Simulation summary

With r²SCAN, we obtain for HfMnS6Sc2 [R3] a cohesive energy with spin-orbit coupling of 5.30 eV/atom.
Calculations on C3H20Cl2N2O5Pt [P-1] with r2SCAN+rVV10 yield a cohesive energy with spin-orbit coupling of 3.70 eV/atom.
With r2SCAN+rVV10, we obtain for CaRbS4Ta [P2_1/m] a cohesive energy with spin-orbit coupling of 4.93 eV/atom.
With r²SCAN, we obtain for Na2TaNbN4 [P2/m] a cohesive energy with spin-orbit coupling of 5.45 eV/atom.
Calculations on Ca2K3O6Ta [C2/m] with r²SCAN yield a cohesive energy with spin-orbit coupling of 5.32 eV/atom.